{"formula": "orthorhombic dichromium boride", "xc": "PET-MAD-S 1.6 (machine-learned potential)", "conventional cell volume (Z = 16) [Å³]": 442.5}
{"formula": "Na₄SrP₂ (sodium strontium phosphide)", "sg": "#166", "xc": "r2SCAN+rVV10", "conventional cell volume (hexagonal axes, 21 atoms) [Å³]": 493.1, "volume per atom [Å³]": 23.48}
{"formula": "ordered Hf₀.₅Zr₀.₅CoNiIn", "sg": "#115", "xc": "DFT (LDA)", "remark": "doubtful", "conventional cell volume [Å³]": 115.2, "number of atoms in the cell": 8}
{"formula": "orthorhombic dicalcium silicide", "xc": "vdW-DF-cx", "conventional cell volume [Å³]": 319.2, "number of atoms in the cell": 12}
{"formula": "NbRhGe (niobium rhodium germanide)", "sg": "#187", "xc": "DFT-r2SCAN", "conventional cell volume [Å³]": 45.81, "number of atoms in the cell": 3}
{"formula": "V₆O₁₃ (hexavanadium tridecaoxide)", "sg": "#12", "xc": "DFT-HSE06", "conventional cell volume (Z = 2) [Å³]": 432.1, "volume per atom [Å³]": 11.37}
{"formula": "khatyrkite (Al₂Cu)", "xc": "DFT-PBEsol", "conventional cell volume (Z = 4) [Å³]": 173.7}
{"formula": "ZnTe", "sg": "F-43m", "xc": "DFT-r2SCAN", "conventional cell volume (8 atoms) [Å³]": 228.6, "volume per atom [Å³]": 28.57}
{"formula": "La₂Si₃N₄O₃", "sg": "#113", "xc": "DFT-PBE", "conventional cell volume (24 atoms) [Å³]": 319.0}
{"formula": "Si₂GeO₆", "sg": "#21", "xc": "DFT-r2SCAN", "conventional cell volume [Å³]": 261.4, "number of atoms in the cell": 18}
{"formula": "Cs₂CuTaSe₄ (cesium copper tantalum selenide)", "sg": "#70", "xc": "r2SCAN+rVV10", "conventional cell volume (Z = 8) [Å³]": 2109}
{"formula": "NdCo12B6", "sg": "R-3m", "xc": "DFT-PBE", "conventional cell volume (hexagonal axes) [Å³]": 571.1, "number of formula units Z": 3}
{"formula": "HfZrN₂F₂", "sg": "#115", "xc": "TPSS", "conventional cell volume [Å³]": 68.94, "number of formula units Z": 1}
{"formula": "zinc-blende ZnSe", "sg": "F-43m", "xc": "DFT-PBEsol", "conventional cell volume (Z = 4) [Å³]": 178.4}
{"formula": "KTlS₃ (potassium thallium sulfide)", "sg": "#36", "xc": "PET-OMAD-S (machine-learned potential)", "conventional cell volume [Å³]": 508.7, "number of formula units Z": 4}
{"formula": "Hf₃Si₃N₈", "sg": "#6", "xc": "DFT-PBE", "conventional cell volume (14 atoms) [Å³]": 187.2, "volume per atom [Å³]": 13.37}
{"formula": "ZrTaTc2", "sg": "Fm-3m", "xc": "DFT-r2SCAN", "conventional cell volume [Å³]": 266.9, "number of formula units Z": 4}
{"formula": "LaAuTe2", "sg": "Pnnm", "xc": "DFT-r2SCAN", "conventional cell volume [Å³]": 280.4, "number of formula units Z": 2, "volume per atom [Å³]": 35.05}
{"formula": "MgSiF₆ (magnesium silicofluoride)", "sg": "#225", "xc": "DFT-r2SCAN", "conventional cell volume (32 atoms) [Å³]": 391.4}
{"formula": "Cs₅Au₃TeO₃", "sg": "#164", "xc": "DFT-r2SCAN", "conventional cell volume [Å³]": 822.5, "number of formula units Z": 2}
{"formula": "intermetallic HfWMn₄", "sg": "#216", "xc": "r2SCAN-L", "conventional cell volume (Z = 4) [Å³]": 313.0}
{"formula": "alpha-gallia", "xc": "PET-OMAD-S (machine-learned potential)", "conventional cell volume (hexagonal axes, Z = 6) [Å³]": 291.7, "volume per atom [Å³]": 9.725}
{"formula": "Li2HfN2", "sg": "P-3m1", "xc": "r2SCANh", "conventional cell volume [Å³]": 49.20, "number of atoms in the cell": 5}
{"formula": "TlGa32Al15O72", "sg": "P3", "xc": "DFT-r2SCAN", "conventional cell volume (120 atoms) [Å³]": 1124}